compound & symmetry & system & method & remark & result \\
\hline
Chevrel-phase Mo3S4 & - & - & r²SCAN & - & width of the photon-energy range with indefinite permittivity 0.00 eV; C* 1; color coordinate L* 70.2; CIELAB a* 1; colour coordinate b* -1; smallest principal value of ħω_p 1.62 eV \\
hexagonal ZnTe (zinc telluride) & P63mc & zinc on the tellurium site, site 2b at 1/3 2/3 0.22 & HSE & - & (−/2−) thermodynamic transition level above the valence band edge 1.96 eV; (−/2−) thermodynamic transition level below the conduction band edge 0.37 eV \\
orthorhombic Ca3Hf2O7 & Cmc21 & - & r²SCAN & - & K0 150 GPa \\
tetragonal ThTiO4 & I41/a & - & r²SCAN & - & density ρ 7.27 g/cm3; E_hull (compound itself excluded from the hull) 17 meV/atom; cohesion energy 7.41 eV/atom \\
TiS3 & Cmcm & - & r2SCAN+SOC & The undoped crystal's own electrons and holes change the coefficient by 10 μV/K or more up to 10¹⁹ per cm³ at 600 K and up to 10¹⁹ at 900 K, and the second set's often at heavier doping and lower temperature too. Those values hang on the gap, and on giving electrons and holes the same relaxation time. r2SCAN usually makes a gap too narrow. HSE06 gives these bands a gap of 1.00 eV & intrinsic Scc(300 K) -238 μV K⁻¹; intrinsic Scc(600 K) -146 μV K⁻¹; intrinsic Scc(900 K) -85 μV K⁻¹ \\
BiSbOS2 & P4/nmm & - & r2SCAN+D3(BJ) & - & average volume per atom 20.7 Å³/atom \\
SiO2 & R-3 & holes & r2SCAN+SOC & The holes are so heavy that they may hop rather than move in bands, which the calculation assumes & Seebeck coefficient at 900 K and a carrier concentration of 1e+18 cm⁻³ 826 μV K⁻¹; Seebeck coefficient at 900 K and a carrier concentration of 1e+19 cm⁻³ 628 μV K⁻¹; Seebeck coefficient at 900 K and a carrier concentration of 1e+20 cm⁻³ 429 μV K⁻¹; Seebeck coefficient at 900 K and a carrier concentration of 1e+21 cm⁻³ 230 μV K⁻¹ \\
triclinic C13H17NO3S3 & P-1 & - & HSE & - & theoretical energy band gap 3.58 eV \\
Al substituting for Si at the TiSi(111)/Si(001) interface & - & 0.56×10¹⁴ per cm² & r²SCAN & the reference site may not be converged; an idealized interface; this method failed its lab check & ΔE_seg (bulk Si → interface) -1.19 eV; segregation energy from bulk TiSi -1.08 eV \\
rhombohedral Y4MgPdZn2 & R-3m & - & r²SCAN & - & Drude plasma frequency 3.30 eV; Fermi velocity vF (rms) 3.88 ×10⁵ m/s; product of resistivity and mean free path 19.2 ×10⁻¹⁶ Ω m²; lowest plasma frequency ωp 3.10 eV; ωp,max 3.40 eV; ρλ product along the best axis 18.2 ×10⁻¹⁶ Ω m² \\
orthorhombic NaIn2VCl6 & Pnnm & - & r2SCAN+U+rVV10 & - & mean atoms-in-molecules (AIM) charge on Na 0.88 e; mean atoms-in-molecules (AIM) charge on In 0.84 e; mean atoms-in-molecules (AIM) charge on V 1.79 e; mean atoms-in-molecules (AIM) charge on Cl -0.72 e \\
rhombohedral In2AlVO6 & R3 & - & r2SCAN+U & - & rms vibrational amplitude of indium in the c direction at 298 K 0.070 Å; u_rms of In perpendicular to c at 298 K 0.060 Å; rms vibrational amplitude of aluminum in the c direction at 298 K 0.065 Å; u_rms of Al perpendicular to c at 298 K 0.061 Å; rms vibrational amplitude of vanadium in the c direction at 298 K 0.061 Å; u_rms of V perpendicular to c at 298 K 0.057 Å \\
trigonal Pb3Sn3S2Se4 (10-10) & P-3m1 & 10.9 Å film & vdW-DF3-opt1 & - & theoretical minimum direct band gap 0.508 eV \\
CuAu-ordered CuAlSe2 & P-4m2 & +0.8% uniaxial strain along [110] & PET-MAD-S 1.6+D3(BJ) (machine-learned potential) & - & energy relative to the unstrained structure 0.145 meV/atom; σ_uniaxial (tensile > 0) 0.305 GPa \\
UCuSb2 & P4/nmm & - & GGA-PBEsol & - & near-Fermi-level density of states (DOS, window half-width ≈ 0.2 eV) 1.882 states/eV per atom; spin polarization near EF 83.78 %; maximum site-projected spin moment 2.110 Bohr magnetons \\
tetragonal ordered Mg0.4Zn0.6S0.8Se0.2 & I-4m2 & - & HSE & - & theoretical minimum direct band gap 3.477 eV; modulus of rigidity (Hill average) 26.26 GPa; Hill Young's modulus EH 69.50 GPa; elastic stiffness constant C11 110.9 GPa; elastic stiffness constant C12 30.57 GPa; elastic stiffness constant C13 54.35 GPa \\